DFT results

La2YGa (P4/mmm) by r2SCAN → magnetic moment 0.00 μB per atom
Ca3AlAs3 (Cmce) by r2SCAN+rVV10 → hole mass parallel to the c-axis 0.88 m_0, hole eff. mass (a direction) 1.3 m_0, hole effective mass along b 1.4 m_0